DFT results

r²SCAN+U run on Li2PbPuCl8 (space group P-1) finished: total magnetic moment per formula unit = 4.00 μB
r²SCAN run on Sr4PS2Cl (space group Cmmm) finished: total magnetic moment = 0.00 μB per formula unit
GGA-PBE run on BiVO4 (space group Cc) finished: total magnetic moment per formula unit = 0.00 Bohr magnetons
MS-PBEl run on RhPd5Au3 (space group Imm2) (remark: doubtful: the run may have ended in a false, metastable or unconverged electronic or spin state) finished: net moment = 0.00 μB/formula unit
r²SCAN run on TaMo2 (space group P4/mmm) finished: total spin moment per formula unit = 0.00 μB
revTPSS run on DyNbS4 (space group I-4m2) (remark: another spin order may be lower) finished: total magnetic moment per formula unit = 5.04 μB
LDA+U run on SrCaRu2O6 (space group Imm2) (remark: another spin order may be lower) finished: magnetic moment = 2.05 μB per formula unit
r²SCAN run on La5CSb3 (space group P6_3/mcm) finished: total magnetic moment = 0.00 μB per formula unit
r²SCAN+rVV10 run on CaSn2F6 (space group P-1) finished: total magnetic moment per formula unit = 0.00 μB
r²SCAN run on Ca2Pd2Cd (space group Immm) finished: magnetic moment per formula unit = 0.00 μB
r²SCAN+rVV10 run on PtSi2As4 (space group P-3) finished: net magnetic moment = 0.00 μB per formula unit
r²SCAN+rVV10 run on Rb5K4Pt2C4I5 (space group C2/m) finished: magnetic moment = 0.00 μB per formula unit